First-principles data

Within PET-OMat-S (machine-learned potential), Ni2PtCoGe2 (P4mm) is found to have a unit cell volume (6 atoms) of 79.01 Å³.
CuRu8 (I4/mmm) was studied in r²SCAN, where its unit cell volume (18 atoms) equals 241.1 Å³.
NiCaSr3 (P2_1/m) was studied in r²SCAN, where its unit cell volume (Z = 2) equals 434.9 Å³.
YKS2 (R-3m) was studied in PET-OMat-S (machine-learned potential), where its unit cell volume (hexagonal axes) equals 314.2 Å³, its number of atoms in the cell equals 12 and its volume per atom equals 26.19 Å³.
β-LiAl (Fd-3m) was studied in BLYP, where its unit cell volume equals 264.8 Å³, its number of formula units Z equals 8 and its volume per atom equals 16.55 Å³.
Within SevenNet-l3i5 (machine-learned potential), silver nitrate (AgNO3) (R-3c) is found to have a unit cell volume (hexagonal axes, 30 atoms) of 421.1 Å³.
Within r²SCAN, MoTi2N3 (I4/mmm) is found to have a unit cell volume of 116.2 Å³, a number of atoms in the cell of 12 and a volume per atom of 9.684 Å³.
LiTiPO5 (Pnma) was studied in LDA, where its unit cell volume equals 328.5 Å³ and its number of atoms in the cell equals 32.
manganese distannide (MnSn2) (I4/mcm) was studied in HSE06, where its unit cell volume equals 271.9 Å³ and its number of atoms in the cell equals 12.
Within r²SCAN+U, Ni2Ce7O16 (I4_1/amd) is found to have a unit cell volume (Z = 4) of 1290 Å³.
Within r²SCAN, Pt6Zn8Al (R-3) is found to have a unit cell volume (hexagonal axes, 45 atoms) of 721.0 Å³.
Pt2IrV (Cmcm) was studied in r²SCAN, where its unit cell volume (16 atoms) equals 229.9 Å³.
Within PBEsol, GaBP2 (R3m) is found to have a unit cell volume (hexagonal axes, Z = 3) of 187.5 Å³ and a volume per atom of 15.62 Å³.
RhIrRuTa (Pmmm) was studied in r²SCAN, where its unit cell volume (Z = 1) equals 58.26 Å³.
Cm3NbO7 (C2221) was studied in r²SCAN, where its unit cell volume (44 atoms) equals 635.8 Å³.
Within r²SCAN, ordered Al0.75Ga0.25Sb0.25As0.75 (R3m) is found to have a unit cell volume (hexagonal axes) of 585.6 Å³ and a number of atoms in the cell of 24.
Within r²SCAN, CuNi3 (I4/mmm) is found to have a unit cell volume of 171.1 Å³ and a number of atoms in the cell of 16.
Within optB88-vdW, Al2Ca2Se5 (P-3m1) is found to have a unit cell volume (Z = 1) of 237.5 Å³.
AlGa3P3Sb (R3m) was studied in PBEsol, where its unit cell volume (hexagonal axes) equals 531.3 Å³ and its number of formula units Z equals 3.
Ca2ZnBiAs (P21/m) was studied in r²SCAN+rVV10, where its unit cell volume equals 279.7 Å³, its number of atoms in the cell equals 10 and its volume per atom equals 27.97 Å³.
Within revPBE, titanium dioxide (TiO2) (P6_222) is found to have a unit cell volume of 180.8 Å³ and a number of formula units Z of 3.
Within r²SCAN, CsPd2Bi2 (I4/mmm) is found to have a unit cell volume of 317.9 Å³ and a number of formula units Z of 2.
PbSn4Te5 (I4/m) was studied in PET-OMat-S (machine-learned potential), where its unit cell volume equals 668.3 Å³, its number of formula units Z equals 2 and its volume per atom equals 33.41 Å³.
OsB2 (P63/mmc) was studied in PET-OMAD-S (machine-learned potential), where its unit cell volume equals 53.64 Å³ and its number of formula units Z equals 2.